NbAuZn2 in Cmmm was studied in optB88-vdW, where its volume of the unit cell (8 atoms) equals 127.2 Å³.

Within r2SCAN meta-GGA, Pd4Ga3Al in R3 is found to have a cell volume V (hexagonal axes) of 351.4 Å³, a number of formula units Z of 3 and a volume per atom of 14.64 Å³.